Simulation summary

InCl3 (C2/m), at 600 K
functional: r²SCAN+rVV10
100 × F_cubic/F_harmonic at classical thermal displacements: 27
four-phonon share of heat-carrying phonon scattering in per cent: 22
off-diagonal contribution to lattice thermal conductivity in percent: 17

Y4Ga2O9 (P21/c), F_O, Wyckoff site 4e at 0.19, 0.01, 0.61, growth conditions giving the lowest defect formation energy
functional: r²SCAN with HSE06 band edges
remark: further charges may be stable
defect formation energy at the valence band maximum (q = +1): -3.13 eV

AgCrHfS4(001) surface (Imma), Ag-terminated, with Cr2S4 beneath, from the bulk band edges
functional: HSE06
surface ionisation energy: 6.06 eV

CdSbP (C2)
functional: r²SCAN+rVV10
energy above the convex hull: 64 meV/atom
atomization energy per atom: 2.61 eV atom⁻¹
ρ: 5.59 g cm⁻³
ΔHf (incl. SOC): -0.050 eV atom⁻¹

Ca2AsI (R-3m)
functional: r²SCAN+rVV10
vibrational Helmholtz free energy at 50 K: 24 meV/atom
vibrational Helmholtz free energy at 100 K: 19 meV/atom
vibrational Helmholtz free energy at 200 K: -5 meV/atom
vibrational Helmholtz free energy at 298 K: -40 meV/atom
vibrational Helmholtz free energy at 600 K: -191 meV/atom
vibrational Helmholtz free energy at 1000 K: -452 meV/atom

Ga2GeTe (I-42d)
functional: r²SCAN+rVV10
Ga-site Vzz: -13.6 ×10²¹ V/m²
quadrupole asymmetry parameter for gallium: 0.48
Ga quadrupolar coupling magnitude: 56.3 MHz
max. NQR freq. (Ga): 29.2 MHz
Ge-site Vzz: -0.58 ×10²¹ V/m²
quadrupole asymmetry parameter for germanium: 0.00

CaP2N4 (Cc)
functional: PET-OMat-S (machine-learned potential)
bulk modulus B: 105 GPa

Ag3SnP7 (P21/m)
functional: HSE06 with spin–orbit coupling
intrinsic conductivity per unit relaxation time (σ/τ) at T = 600 K: 0.00020 ×10¹⁸ per Ω m s
intrinsic conductivity per unit relaxation time (σ/τ) at T = 900 K: 0.013 ×10¹⁸ per Ω m s